At the PBEsol level, TaNb2Mo3 (I4/mmm) (I4/mmm order with 67% unlike pairs) shows a near-Fermi-level density of states (DOS, window half-width ≈ 0.4 eV) of 0.689 states/eV per atom, a G_VRH of 86.04 GPa, a Young's modulus E in the Hill approximation of 230.3 GPa, an ω_max(Γ) of the simulation cell of 254.2 cm^-1, an energy relative to the P4/mmm ordering of 0.664 meV atom⁻¹ and a VRH Poisson's ratio of 0.338.
According to r2SCAN+rVV10 with HSE06 band edges, P-3m1 Ag2BaS2(0001) on R-3m GeSb2Te4(0001) has a valence band step from the substrate to the film of -0.480 eV and a conduction band step from the substrate to the film of 1.28 eV.
According to LDA, RuSn (Pm-3m) has a cell volume per atom of 15.9 Å3/atom.
According to HSE06+SOC, electron transport in cubic perovskite CsMgF3 has a thermopower S with 1e+18 carriers/cm³ at 600 K of -477 μV K⁻¹, a thermopower S with 1e+19 carriers/cm³ at 600 K of -282 μV K⁻¹ and a thermopower S with 1e+20 carriers/cm³ at 600 K of -112 μV K⁻¹.
According to r2SCAN+rVV10, La2(C3H2O6)3·6H2O (R32) has a max. phonon frequency of 3594 cm^-1, a maximum ωLO(Γ) of 3594 cm^-1, a mean vibrational frequency of 950 cm^-1, a ΘD from the first moment of the phonon DOS of 1823 K, a maximum phonon gap width Δω_max of 1263 cm^-1 and a ZPVE of 176.7 meV atom⁻¹.
According to Boltzmann equation in r2SCAN+rVV10, KGaAl2SnP4 (P63mc) (temperature: 300) has a lattice thermal conductivity (κxx + κyy + κzz)/3 at 300 K (r2SCAN, BTE) of 11.85 W m-1 K-1, a lattice thermal conductivity along the least conductive direction at 300 K (dispersion-corrected r2SCAN) of 2.30 W m-1 K-1, a κ_lat anisotropy (most conductive over least conductive direction) at T = 300 K in r2SCAN with a dispersion correction of 7.2, a mode-averaged phonon linewidth normalized by frequency at 300 K in r2SCAN with van der Waals corrections of 0.6 % and a coherence fraction κC/(κP + κC) at 300 K from r2SCAN BTE calculations of 0.67 %.
According to r2SCAN+D3(BJ), Zr6AlO (R-3) has a formation energy of -0.85 eV per atom.
According to PBE0, K3Ta2AsS11 (Cc) has a formation energy of -0.94 eV per atom.
At the PBEsol level, NbRu2Al (Fm-3m) shows a near-Fermi-level density of states (DOS, window half-width ≈ 0.4 eV) of 0.124 states/eV per atom.
At the r2SCAN+rVV10 level, CsKNaSb (P-3m1) shows an average self-force constant of Cs of 27 N/m, an average self-force constant of K of 24 N/m, an average self-force constant of Na of 24 N/m and an average self-force constant of Sb of 44 N/m.
At the r2SCAN level, Ti2NiAu (P4mm) shows a cell volume per atom of 15.1 Å3/atom.
According to r2SCAN, LiSr2Pt2Al (Ibam) has a ρλ figure of merit along the worst transport axis of 59.9 ×10⁻¹⁶ Ω m².